Simulation summary

Formula & Space group & Functional & Result \\
\hline
Sr5Ga2Ge & I4/mcm & DFT (r2SCAN) & nearest neighbours (Ga–Ga) 2.45 Å; nearest neighbours (Sr–Ga) 3.36 Å; nearest neighbours (Sr–Ge) 3.47 Å \\
RbPF6 & R-3m & DFT (r2SCAN) & nearest neighbours (P–F) 1.62 Å; nearest neighbours (Rb–F) 3.05 Å \\
Sc3Zr5 & Pmm2 & DFT (r2SCAN) & nearest neighbours (Sc–Zr) 3.18 Å; nearest neighbours (Zr–Zr) 3.18 Å; nearest neighbours (Sc–Sc) 3.21 Å \\
Pr3Os2O10 & C2/m & DFT (r2SCAN) & nearest neighbours (Os–O) 1.90 Å; nearest neighbours (Pr–O) 2.39 Å \\
Pd8Se & P-62m & DFT (r2SCAN) & nearest neighbours (Pd–Se) 2.59 Å; nearest neighbours (Pd–Pd) 2.68 Å \\
Ti5Cr & Cmmm & DFT (r2SCAN) & nearest neighbours (Ti–Cr) 2.77 Å; nearest neighbours (Ti–Ti) 2.79 Å \\
YPaN2Se & I4mm & DFT (r2SCAN) & nearest neighbours (Pa–N) 2.17 Å; nearest neighbours (Y–N) 2.29 Å; nearest neighbours (Y–Se) 3.35 Å \\
C14H10Cl2N2 & P21/c & r2SCAN+rVV10 & nearest neighbours (C–H) 1.08 Å; nearest neighbours (C–N) 1.29 Å; nearest neighbours (C–C) 1.38 Å; nearest neighbours (C–Cl) 1.74 Å \\